Sr$_{6}$FeRu$_{2}$O$_{12}$ [No. 12] by r2SCAN+U -> energy above the convex hull 0.0 meV atom⁻¹, total DOS at the Fermi energy 0.25 per eV per atom, bare electronic specific heat coefficient γ 12.2 mJ/(mol K²), ρ 5.60 g/cc
Y$_{3}$HgCd$_{3}$Ga$_{2}$ [No. 189] by DFT-r2SCAN -> energy above the convex hull 0.0 meV atom⁻¹, cohesive energy (E$_{coh}$) 3.01 eV atom⁻¹, total DOS at the Fermi energy 0.32 per eV per atom, bare electronic specific heat coefficient γ 6.75 mJ/(mol K²), ρ 7.67 g/cc, formation energy with SOC -0.611 eV atom⁻¹
MnNi$_{14}$Ir [No. 38] by DFT-r2SCAN -> energy above the convex hull 40 meV atom⁻¹, cohesive energy (E$_{coh}$) 4.74 eV atom⁻¹, total DOS at the Fermi energy 1.07 per eV per atom, bare electronic specific heat coefficient γ 40.2 mJ/(mol K²), ρ 10.08 g/cc, formation energy with SOC -0.020 eV atom⁻¹
Mg$_{6}$AgGa$_{5}$ [No. 65] by DFT-r2SCAN -> energy above the convex hull 49 meV atom⁻¹, cohesive energy (E$_{coh}$) 2.41 eV atom⁻¹, total DOS at the Fermi energy 0.31 per eV per atom, bare electronic specific heat coefficient γ 8.8 mJ/(mol K²), ρ 4.54 g/cc
Sr$_{8}$AgZn$_{2}$ [No. 12] by DFT-r2SCAN -> energy above the convex hull 57 meV atom⁻¹, cohesive energy (E$_{coh}$) 1.90 eV atom⁻¹, total DOS at the Fermi energy 0.61 per eV per atom, bare electronic specific heat coefficient γ 15.7 mJ/(mol K²), ρ 3.52 g/cc
NpMgPd6 [P4/mmm] by DFT-r2SCAN -> energy above the convex hull 0.0 meV atom⁻¹, cohesive energy (E$_{coh}$) 4.45 eV atom⁻¹, total DOS at the Fermi energy 0.46 per eV per atom, bare electronic specific heat coefficient γ 8.64 mJ/(mol K²), ρ 11.41 g/cc, formation energy with SOC -0.617 eV atom⁻¹
Ni2SeS [P3m1] by DFT-r2SCAN -> energy above the convex hull 110 meV atom⁻¹, cohesive energy (E$_{coh}$) 4.00 eV atom⁻¹, total DOS at the Fermi energy 0.84 per eV per atom, bare electronic specific heat coefficient γ 7.88 mJ/(mol K²), ρ 5.51 g/cc
ZrTiCSb [P-6m2] by DFT-r2SCAN -> energy above the convex hull 85 meV atom⁻¹, cohesive energy (E$_{coh}$) 5.95 eV atom⁻¹, total DOS at the Fermi energy 0.57 per eV per atom, bare electronic specific heat coefficient γ 5.36 mJ/(mol K²), ρ 6.88 g/cc, formation energy with SOC -0.812 eV atom⁻¹
Mn$_{4}$SiSb$_{2}$ [No. 140] by DFT-r2SCAN -> energy above the convex hull 105 meV atom⁻¹, cohesive energy (E$_{coh}$) 3.42 eV atom⁻¹, total DOS at the Fermi energy 0.49 per eV per atom, bare electronic specific heat coefficient γ 8.12 mJ/(mol K²), ρ 6.63 g/cc, formation energy with SOC -0.176 eV atom⁻¹
Sc$_{3}$MnPd$_{12}$ [No. 123] by DFT-r2SCAN -> energy above the convex hull 6 meV atom⁻¹, cohesive energy (E$_{coh}$) 4.77 eV atom⁻¹, total DOS at the Fermi energy 0.71 per eV per atom, bare electronic specific heat coefficient γ 26.9 mJ/(mol K²), ρ 9.83 g/cc
Y3TiGa12 [P4/mmm] by DFT-r2SCAN -> energy above the convex hull 62 meV atom⁻¹, cohesive energy (E$_{coh}$) 3.67 eV atom⁻¹, total DOS at the Fermi energy 0.40 per eV per atom, bare electronic specific heat coefficient γ 15.0 mJ/(mol K²), ρ 6.57 g/cc
La2MgNi3Ge4 [P-4m2] by DFT-r2SCAN -> energy above the convex hull 33 meV atom⁻¹, cohesive energy (E$_{coh}$) 4.58 eV atom⁻¹, total DOS at the Fermi energy 0.45 per eV per atom, bare electronic specific heat coefficient γ 10.7 mJ/(mol K²), ρ 7.02 g/cc
Cu$_{4}$Au$_{4}$Al$_{3}$ [No. 139] by DFT-r2SCAN -> energy above the convex hull 31 meV atom⁻¹, cohesive energy (E$_{coh}$) 3.88 eV atom⁻¹, total DOS at the Fermi energy 0.26 per eV per atom, bare electronic specific heat coefficient γ 6.7 mJ/(mol K²), ρ 11.78 g/cc, formation energy with SOC -0.255 eV atom⁻¹
Rb$_{3}$Li$_{2}$F$_{6}$ [No. 69] by DFT-r2SCAN -> energy above the convex hull 49 meV atom⁻¹, cohesive energy (E$_{coh}$) 3.67 eV atom⁻¹, total DOS at the Fermi energy 0.37 per eV per atom, bare electronic specific heat coefficient γ 9.7 mJ/(mol K²), ρ 3.59 g/cc
Zr$_{6}$Fe$_{2}$Ga [No. 71] by DFT-r2SCAN -> energy above the convex hull 146 meV atom⁻¹, cohesive energy (E$_{coh}$) 5.24 eV atom⁻¹, total DOS at the Fermi energy 0.88 per eV per atom, bare electronic specific heat coefficient γ 18.72 mJ/(mol K²), ρ 6.75 g/cc
Pd$_{3}$SnSb [No. 8] by DFT-r2SCAN -> energy above the convex hull 78 meV atom⁻¹, cohesive energy (E$_{coh}$) 4.03 eV atom⁻¹, total DOS at the Fermi energy 0.36 per eV per atom, bare electronic specific heat coefficient γ 4.25 mJ/(mol K²), ρ 9.72 g/cc, formation energy with SOC -0.403 eV atom⁻¹